First-principles data

Formula, Symmetry, Theory, Result
WSe4, "P4/mcc, #124", DFT-PBEsol, volume of the unit cell 218.2 Å³; number of formula units Z 2
SnIn7Pt4Rh2, "Pm, #6", DFT-PBEsol, volume of the conventional unit cell (Z = 1) 287.0 Å³
alpha-NaFeO2-type HfSrN2, -, r2SCAN+rVV10, unit cell volume (hexagonal axes) 169.8 Å³; number of atoms in the cell 12; volume per atom 14.15 Å³
ordered Hg0.25Cd0.75Te, "Amm2, #38", r2SCAN+rVV10, unit cell volume 583.8 Å³; number of atoms in the cell 16